{"formula": "cubic WMnFeGa", "sg": "F4̄3m", "xc": "DFT-PBEsol", "unit cell volume (16 atoms) [Å³]": 195.5, "volume per atom [Å³]": 12.22}
{"formula": "Cd4TeSe3", "sg": "Pmm2", "xc": "hybrid DFT (HSE06)", "unit cell volume (8 atoms) [Å³]": 243.8}
{"formula": "orthorhombic Sc₃As₂Se", "sg": "Immm", "xc": "AM05", "unit cell volume [Å³]": 239.6, "number of formula units Z": 2}
{"formula": "trigonal HfWCN", "sg": "P3m1", "xc": "PET-OMAD-S (machine-learned potential)", "unit cell volume [Å³]": 44.18, "number of atoms in the cell": 4}
{"formula": "cubic LiTiPdIn", "sg": "F4̄3m", "xc": "BEEF-vdW", "unit-cell volume [Å³]": 262.8, "number of formula units Z": 4}
{"formula": "BeZn2Se2Te", "sg": "P3m1", "xc": "DFT-PBEsol", "cell volume V [Å³]": 267.8, "number of formula units Z": 2, "volume per atom [Å³]": 22.32}
{"formula": "ScPt6Ga", "sg": "P4/mmm", "xc": "DFT (r2SCAN)", "cell volume V (8 atoms) [Å³]": 122.7}
{"formula": "cubic Al", "sg": "Fm3̄m", "xc": "EAM (force field)", "unit cell volume (4 atoms) [Å³]": 66.43, "volume per atom [Å³]": 16.61}
{"formula": "VWGe4", "sg": "C2/m", "xc": "DFT-PBEsol", "volume of the unit cell (Z = 2) [Å³]": 175.1}
{"formula": "orthorhombic RuNbO₄", "sg": "Cmmm", "xc": "DFT-PBEsol", "volume of the conventional unit cell (Z = 2) [Å³]": 132.4}
{"formula": "tetragonal NaFeO₂", "sg": "P4₁2₁2", "xc": "DFT-PBEsol", "volume of the conventional unit cell [Å³]": 218.6, "number of formula units Z": 4}
{"formula": "rhombohedral InIr₂NbS₆", "sg": "R3", "xc": "r2SCAN+rVV10", "volume of the conventional unit cell (hexagonal axes, Z = 3) [Å³]": 668.7}
{"formula": "rhombohedral Ba₃Y₄O₉", "sg": "R32", "xc": "DFT (r2SCAN)", "unit cell volume (hexagonal axes, Z = 3) [Å³]": 818.9, "volume per atom [Å³]": 17.06}
{"formula": "triclinic Mg₉V₁₀O₂₄", "sg": "P1̄", "xc": "r2SCAN+U", "unit cell volume [Å³]": 454.1, "number of formula units Z": 1}
{"formula": "Ba2BiTaO6", "sg": "Pmm2", "xc": "revPBE", "unit cell volume [Å³]": 188.7, "number of atoms in the cell": 10}
{"formula": "hexagonal LaGa₂", "sg": "P6/mmm", "xc": "DFT (LDA)", "unit cell volume [Å³]": 67.66, "number of formula units Z": 1}